We ran DFT-HSE06 on CuIn2SbSe2 in I-4m2, No. 119 and found that its volume of the unit cell is 336.6 Å³, its number of formula units Z is 2 and its volume per atom is 28.05 Å³.
When Zr4AuCu in Cmmm, No. 65 is calculated with DFT-HSE06, the volume of the unit cell is 245.0 Å³ and the number of atoms in the cell is 12.
We ran SevenNet-l3i5 (machine-learned potential) on NbMoSi3C5 in P3m1 and found that its volume of the unit cell (10 atoms) is 116.1 Å³.
We ran PBEsol+U on LaScVAsO8 in I-4m2, No. 119 and found that its volume of the unit cell (24 atoms) is 322.8 Å³.
When triiron silicide (Fe3Si) in Pm-3m, No. 221 is calculated with DFT-r2SCAN, the volume of the unit cell (4 atoms) is 46.52 Å³.
We ran WC on AgGa2AsSeS in C222_1, No. 20 and found that its volume of the unit cell (Z = 4) is 556.2 Å³.
We ran PET-OMAD-S+D3(BJ) (machine-learned potential) on ordered WSe1.75S0.25 in Cm, No. 8 and found that its volume of the unit cell is 445.2 Å³, its number of atoms in the cell is 24 and its volume per atom is 18.55 Å³.
When HfNbC2 in R-3m is calculated with DFT-PBEsol, the volume of the unit cell (hexagonal axes) is 138.8 Å³ and the number of formula units Z is 3.
When InAl2N3 in Cmc2_1, No. 36 is calculated with r2SCAN+D3(BJ), the volume of the unit cell is 282.1 Å³ and the number of formula units Z is 4.
We ran MEAM (force field) on Mn3Fe4 in I4/mmm, No. 139 and found that its volume of the unit cell (14 atoms) is 167.9 Å³.
We ran DFT-r2SCAN on Y2GaAl5 in Cmcm, No. 63 and found that its volume of the unit cell is 613.1 Å³ and its number of formula units Z is 4.
We ran DFT-r2SCAN on BaLa2InN in P4/mmm, No. 123 and found that its volume of the unit cell is 146.8 Å³ and its number of atoms in the cell is 5.